Simulation summary

* cubic iridium gallium germanide (IrGaGe) (F-43m, #216): r2SCAN ΔEf -0.30 eV atom⁻¹